| compound | space group | system | theory | remark | result | measured |
|---|---|---|---|---|---|---|
| AcBaO₂Br | No. 107 | - | DFT-PBEsol | - | mean clamped-ion dielectric constant 4.086; isotropically averaged refractive index n(λ → ∞) 2.021; birefringence Δn (n_e − n_o) -0.114 | - |
| Ti₂LaNaO₆ | No. 12 | - | DFT-PBEsol | - | mean clamped-ion dielectric constant 3.737; isotropically averaged refractive index n(λ → ∞) 1.933 | - |
| InCa₂PN₄ | No. 31 | - | EV93 | - | mean clamped-ion dielectric constant 5.322; isotropically averaged refractive index n(λ → ∞) 2.307 | - |
| BaAl2O4 | P6322 | - | DFT-r2SCAN | - | mean clamped-ion dielectric constant 2.856; isotropically averaged refractive index n(λ → ∞) 1.690; birefringence Δn (n_e − n_o) 0.010 | BaAl2O4 (P63): refractive index = 1.683 (at 589 nm) |
| SrZrSb2O8 | Cmmm | - | DFT-PBEsol | - | mean clamped-ion dielectric constant 4.589; isotropically averaged refractive index n(λ → ∞) 2.142 | - |
| AlGaHgS₃Se | No. 1 | - | r2SCAN+D3(BJ) | - | mean clamped-ion dielectric constant 6.020; isotropically averaged refractive index n(λ → ∞) 2.454 | - |
| ordered Cd₀.₆Zn₀.₄S₀.₆Se₀.₄ | No. 160 | - | r2SCAN+D3(BJ)-ATM | - | mean clamped-ion dielectric constant 5.880; isotropically averaged refractive index n(λ → ∞) 2.425 | - |
| Na3Li3H4At2 | C222 | - | EV93 | - | mean clamped-ion dielectric constant 3.966; isotropically averaged refractive index n(λ → ∞) 1.991 | - |
| B-V2O5 | C2/c | - | HLE16 | - | mean clamped-ion dielectric constant 8.967; isotropically averaged refractive index n(λ → ∞) 2.995 | V2O5 (Pmmn): electronic permittivity = 4, refractive index = 2.42 |
| BaSrB2O5 | P1 | - | r2SCAN+D4 | - | mean clamped-ion dielectric constant 2.801; isotropically averaged refractive index n(λ → ∞) 1.674 | - |
| PtPdSr₂H₈ | No. 12 | - | DFT-r2SCAN | - | mean clamped-ion dielectric constant 4.876; isotropically averaged refractive index n(λ → ∞) 2.208 | - |
| SnRb₂Cl₄Br₂ | No. 139 | - | DFT-r2SCAN | - | mean clamped-ion dielectric constant 2.881; isotropically averaged refractive index n(λ → ∞) 1.697 | - |
| Ba₃Na₃P₂Sb | No. 189 | - | DFT-PBEsol | doubtful | mean clamped-ion dielectric constant 9.301; isotropically averaged refractive index n(λ → ∞) 3.050 | - |
| Zn₅Hg₂Te₇ | No. 119 | - | DFT-r2SCAN | doubtful | mean clamped-ion dielectric constant 9.384; isotropically averaged refractive index n(λ → ∞) 3.063 | - |
| Li2SnN2 | P-3m1 | - | PBEsol+U | - | mean clamped-ion dielectric constant 6.324; isotropically averaged refractive index n(λ → ∞) 2.515; birefringence Δn (n_e − n_o) -0.314 | - |
| zinc blende MgSe | - | - | DFT-PBEsol | - | mean clamped-ion dielectric constant 4.760; isotropically averaged refractive index n(λ → ∞) 2.182; birefringence Δn (n_e − n_o) 0.000 | MgSe (phase not stated): refractive index = 2.44 (at 589 nm); MgSe (rock salt, Fm-3m): electronic permittivity = 5.9 |
| CdK₄AsP | No. 160 | - | DFT-PBEsol | doubtful | mean clamped-ion dielectric constant 5.191; isotropically averaged refractive index n(λ → ∞) 2.278 | - |
| tetragonal perovskite TiBaO₃ | - | under biaxial strain of -2.4% in the (110) plane, other dimensions fixed | DFT (LDA) | - | mean clamped-ion dielectric constant 6.338; isotropically averaged refractive index n(λ → ∞) 2.517 | unstrained TiBaO3 (P4mm): electronic permittivity = 5.76 (square of refractive index), refractive index = 2.365 (at 546 nm) |
| Li2InAlSe3S | P1 | - | DFT-PBEsol | - | mean clamped-ion dielectric constant 5.424; isotropically averaged refractive index n(λ → ∞) 2.329 | - |
| ordered Si₀.₅Ge₂.₅N₄ | No. 9 | - | DFT-r2SCAN | - | mean clamped-ion dielectric constant 4.642; isotropically averaged refractive index n(λ → ∞) 2.155 | - |
| ordered CuAl₀.₅In₀.₅W₂O₈ | No. 5 | - | DFT-PBEsol | doubtful | mean clamped-ion dielectric constant 8.477; isotropically averaged refractive index n(λ → ∞) 2.912 | - |
| ordered Ag₂AuTa₀.₅Nb₀.₅Se₃.₅S₀.₅ | No. 6 | - | DFT-PBEsol | - | mean clamped-ion dielectric constant 6.599; isotropically averaged refractive index n(λ → ∞) 2.569 | - |
| ordered Mg₀.₅Cd₀.₅S₀.₂₅Te₀.₇₅ | No. 8 | biaxial ε_∥ = -3.6%, (001) plane | DFT-PBEsol | doubtful | mean clamped-ion dielectric constant 6.704; isotropically averaged refractive index n(λ → ∞) 2.589 | - |
| K₆O₂S | No. 162 | - | DFT-PBEsol | doubtful | mean clamped-ion dielectric constant 3.377; isotropically averaged refractive index n(λ → ∞) 1.838 | - |